{"compound": "film of Zn on GaP(100)", "method": "r²SCAN", "interface energy [J/m²]": 0.543}
{"compound": "RbCu2TeSe", "space_group": "I4mm", "method": "r²SCAN", "volume [Å³/atom]": 24.6}
{"compound": "orthorhombic calcium zirconium oxide (Ca2ZrO4)", "space_group": "Pbam", "system": "niobium replacing zirconium", "method": "r²SCAN with HSE06 band edges", "emission width at 300 K (hole capture at charge 0) [eV]": 0.72}
{"compound": "Ir5Pt", "space_group": "P4/mmm", "system": "(101) surface, 10.6 Å film", "method": "HISS", "density of states within about 0.2 eV of the Fermi level [states/eV per atom]": 0.705}
{"compound": "tetragonal ZrNb2Tc3 intermetallic", "space_group": "P4/mmm", "method": "r²SCAN", "mean Bader charge (Zr) [e]": 1.36, "mean Bader charge (Nb) [e]": 1.00, "mean Bader charge (Tc) [e]": -1.12}
{"compound": "monoclinic Cd3Se2S", "space_group": "Cc", "method": "r²SCAN+SOC", "undoped Seebeck coefficient with scattering by density of states (600 K) [μV/K]": -938, "undoped Seebeck coefficient with scattering by density of states (900 K) [μV/K]": -617}
{"compound": "tetragonal magnesium nickel oxide (Mg7NiO8)", "space_group": "P4/mmm", "system": "(001) facet, Mg2O2-terminated, with Mg2O2 and MgNiO2 beneath, from the bulk band edges", "method": "HSE06", "surface ionization energy [eV]": 5.67}
{"compound": "amorphous Hf85La15 oxide", "method": "r²SCAN with HSE06's shift", "remark": "a learned potential made the glass", "calculated Tauc gap [eV]": 5.55, "refractive index at 633 nm": 2.076}
{"compound": "BaZn2Bi2", "space_group": "Pnma", "method": "r²SCAN+rVV10", "states at Fermi level with spin-orbit coupling [per eV per atom]": 0.05}
{"compound": "Mg3ZnSe4", "space_group": "Pmn21", "method": "r²SCAN", "calculated least direct gap [eV]": 2.97}
{"compound": "tetragonal VRhZn intermetallic", "space_group": "P4/nmm", "system": "(101) facet, VZn-terminated, with 2 Rh beneath", "method": "r²SCAN", "outer atoms move out from slab middle (V) [Å]": -0.20, "outer atoms move out from slab middle (Zn) [Å]": 0.00}
{"compound": "rhombohedral ZnSnF6(01-12) with a cubic LaPt2(111) overlayer", "method": "r²SCAN+rVV10 with HSE06 band edges", "remark": "this method failed a lab check: a barrier's change between two metals on one substrate", "electron barrier [eV]": -0.04, "hole barrier [eV]": 6.36}